Calculated properties

Li<sub>2</sub>(BH<sub>4</sub>)(NH<sub>2</sub>) (space group R-3, no. 148) | r2SCAN | incompressibility 16 GPa